Simulation summary

* ZrFeGa₅ (P4/mmm, No. 123): DFT (r2SCAN) hull distance 5 meV per atom, cohesive energy (E_coh) 3.85 eV per atom, density of states at the Fermi level 0.36 per eV per atom, bare linear specific-heat coefficient γb 5.88 mJ/(mol K²), theoretical density 7.28 g/cm3
* KZnAs (P4/nmm, No. 129): r²SCAN+rVV10, harmonic, at constant volume constant-volume heat capacity at 298 K (r2SCAN, harmonic approximation) 72.0 J/(mol K)
* Ba₅AgSi₂ (I4/mcm, No. 140): DFT (r2SCAN) hull distance 51 meV per atom, cohesive energy (E_coh) 3.15 eV per atom, density of states at the Fermi level 0.66 per eV per atom, bare linear specific-heat coefficient γb 12.32 mJ/(mol K²), theoretical density 4.47 g/cm3
* Ta₅Ti₃ (P4/mmm, No. 123): PBEsol+DMFT Sommerfeld constant 41.880 mJ/(mol K²)
* ZrNbSi (P4/nmm, No. 129): DFT (r2SCAN) hull distance 13 meV per atom, cohesive energy (E_coh) 6.39 eV per atom, density of states at the Fermi level 0.41 per eV per atom, bare linear specific-heat coefficient γb 2.88 mJ/(mol K²), theoretical density 6.46 g/cm3
* Sr4RhBr3 (P2/c): r²SCAN+rVV10 hull distance 50 meV per atom, cohesive energy (E_coh) 3.65 eV per atom, density of states at the Fermi level 0.22 per eV per atom, bare linear specific-heat coefficient γb 4.08 mJ/(mol K²), theoretical density 4.35 g/cm3
* CdSnSbP (Cc, No. 9): r²SCAN, harmonic, at constant volume constant-volume heat capacity at 298 K (r2SCAN, harmonic approximation) 94.0 J/(mol K)
* Fe₂Mn (Immm, No. 71): PBEsol+DMFT (remark: not the ground state) Sommerfeld constant 25.515 mJ/(mol K²)
* Ag₂ZnAl (P4/mmm, No. 123): DFT (r2SCAN) hull distance 28 meV per atom, cohesive energy (E_coh) 2.72 eV per atom, density of states at the Fermi level 0.18 per eV per atom, bare linear specific-heat coefficient γb 1.64 mJ/(mol K²), theoretical density 8.13 g/cm3
* La₃BeAlS₇ (P6₃, No. 173): DFT (r2SCAN) 50 K vibrational entropy 35 J/(mol K), 100 K vibrational entropy 109 J/(mol K), 200 K vibrational entropy 247 J/(mol K), 298 K vibrational entropy 348 J/(mol K), 600 K vibrational entropy 545 J/(mol K), 1000 K vibrational entropy 695 J/(mol K)
* Fe₃InSn₂ (P6/mmm, No. 191): PBEsol+DMFT Sommerfeld constant 200.22 mJ/(mol K²)
* SrAgIn2 (R-3m): DFT (r2SCAN) hull distance 90 meV per atom, cohesive energy (E_coh) 2.74 eV per atom, density of states at the Fermi level 0.39 per eV per atom, bare linear specific-heat coefficient γb 3.68 mJ/(mol K²), theoretical density 6.17 g/cm3